With r2SCAN, we obtain for diamond(111) contacted by LaGa₂ an interfacial energy γ of 3.18 J/m².
With r2SCAN, we obtain for InAs(110) contacted by IrO₂ an interfacial energy γ of -1.39 J/m².